Computed values

Q: What does DFT-r2SCAN give for a neutral native Sb interstitial in Zr10AlSnSb4 (space group C2, No. 5) (periodic cell with 32 atoms)?
A: The mean density of states in a window of roughly ±0.4 eV centred on EF is 0.630 states/eV per atom.

Q: What does r²SCAN+rVV10 with HSE06 band edges give for F on O's site in BiO(IO3) (space group Pca21) (site 4a at 0.24 0.0 0.74, in equilibrium with the phases into which the crystal would decompose)?
A: The ΔHf (EF = E_VBM + Eg/2) is 0.72 eV.

Task: estimate the r²SCAN+rVV10 shifted to the HSE06 gap result for KHg2AlBr4 (space group P1, No. 1).
Answer: computed energy difference ΔE (absorption onset minus band gap) 0.00 eV, photon energy at which the direct absorption coefficient reaches 10 μm⁻¹ 2.58 eV, 589 nm absorption coefficient due to k-conserving transitions 0.00 per μm and ideal solar cell efficiency for a 0.5 μm thick absorber with direct absorption only 14.4 %

Q: What does DFT-HSE06 give for a Sr2ZnGe2O7 melilite(100) slab (top layer half a layer of ZnO, then O, from the bulk band edges)?
A: The surface ionization potential (IP) is 7.34 eV.

Q: What does LAK give for Ru6CoAu (space group Pm-3, No. 200) (remark: doubtful: it includes the strain energy of another functional's geometry)?
A: The formation enthalpy is 0.48 eV per atom.

Task: estimate the DFT-r2SCAN result for RbHSeO4 (space group P1, No. 1).
Answer: electron Fröhlich coupling constant 4.55, electron polaron binding energy 164 meV, effective mass of the electron polaron 2.0 m₀ and average LO phonon energy 34 meV

Q: What does DFT-r2SCAN give for La2Ni5Pt5 (space group Pmmm, No. 47)?
A: The atomic volume is 16.3 Å³/atom.

Task: estimate the DFT-r2SCAN result for Sc5CuZn4 (space group P4/mmm, No. 123).
Answer: density of states at the Fermi energy 0.72 per eV per atom